In2MoTeO8 (Cmmm) was studied in DFT-r2SCAN, where its ε_2 at 0.5 eV excluding the intraband (Drude) term equals 24, its ε_2 at 0.75 eV excluding the intraband (Drude) term equals 7.8, its ε_2 at 1 eV excluding the intraband (Drude) term equals 7.3, its ε_2 at 1.25 eV excluding the intraband (Drude) term equals 4.5, its ε_2 at 1.5 eV excluding the intraband (Drude) term equals 2.1 and its ε_2 at 2 eV excluding the intraband (Drude) term equals 0.97. Within r2SCAN+rVV10 shifted to the HSE06 gap, monoclinic caesium dimolybdate (C2/m) is found to have a RI (long-wavelength limit) of 1.78, an ε_∞ of 3.18, a RI at 589 nm of 1.82, a long-wavelength birefringence of 0.115, a Δn at 589 nm of 0.124 and a V-number of 31.